Calculated properties

Crystal, Symmetry, Theory, Remark, Result
TiWS₂Te₂, "P6̄m2, no. 187", r²SCAN, "doubtful: the cells may be in different spin or electronic states, so their differences needn't come from the stated change", magnetic moment 0.12 μB/formula unit
MoVPt₂Se₈, "P2, no. 3", LDA, -, magnetic moment per formula unit 0.39 μB
γ-Nb4N3, I4/mmm, r²SCAN, -, total magnetic moment 0.00 μB/formula unit
Re3Si4Te3, Im-3m, r2SCAN+rVV10, -, net magnetic moment 0.00 μB/formula unit
Sr2CaAs4, Fdd2, r²SCAN, -, total spin moment per formula unit 0.00 μB
Eu₂AlSbO₇, "Imma, no. 74", r²SCAN, -, magnetic moment 12.00 μB/formula unit
Mn₃PtNi₂, "Pmma, no. 51", HSE06, another spin order may be lower, magnetic moment 14.02 μB per formula unit
CoPd₂, "I4/mmm, no. 139", HSE06, -, net magnetic moment 2.84 μB per formula unit
CsOH, Pnma, PBE0, -, magnetic moment per formula unit 0.00 μB
CsAgGeF₆, "F4̄3m, no. 216", HSE06, -, net magnetic moment 0.00 μB/formula unit
KAgPtF6, F-43m, r²SCAN, -, net magnetic moment 0.00 μB per formula unit
LuNb₃O₆, "R3̄, no. 148", r²SCAN, -, total spin moment 0.00 μB per formula unit
AgPtCl₆, "R3̄, no. 148", r2SCAN+rVV10, -, net moment 1.00 μB/formula unit
Cs₂KV₂F₉, "P6₃/mmc, no. 194", r²SCAN, another spin order may be lower, magnetic moment 4.00 μB/formula unit
PbPtS2, Cmc21, r²SCAN, -, net magnetic moment 0.00 μB per formula unit
MnS2, Fd-3m, PBEsol, -, net moment per formula unit 2.80 μB
VSeTe, "R3m, no. 160", PBE+D3(BJ), -, magnetic moment 0.80 μB/formula unit
ZrVSe4, C2/m, r2SCAN+rVV10, -, magnetic moment 1.11 μB/formula unit
KLi3Se2, C2/m, PBEsol, -, total spin moment 0.00 μB/formula unit
Mn₃HgS₄, "Pmm2, no. 25", WC, not the ground state, net magnetic moment 14.99 μB/formula unit
TiMoPt6, P4/mmm, r²SCAN, another spin order may be lower, net moment 2.20 μB per formula unit
Si2TeS, Pmc21, r2SCAN+D4, -, magnetic moment 0.00 μB/formula unit
BeB₂S₄, "P4₂/m, no. 84", r²SCAN, -, net magnetic moment per formula unit 0.00 μB
SbOCl, "C2/m, no. 12", r2SCAN+D4, -, net magnetic moment 0.00 μB/formula unit